non-crystalline O66.67Hf16.67Si16.67, carbon dopant on an oxygen site, averaged over sites; DFT-HSE06 (remark: this method missed its lab check; a learned potential made the glass); vertical (Franck–Condon) -2 → -1 transition level above the VBM: 2.27 eV; vertical transition level (-2 → -1), depth below the conduction band minimum: 3.67 eV